Simulation summary

crystal; symmetry; functional; result
triclinic CdAuF7; #2; DFT (r2SCAN); "volume of the unit cell 232.6 Å³; number of atoms in the cell 18"
TiTa2Mo3; Cmm2; WC; volume of the unit cell (Z = 2) 195.5 Å³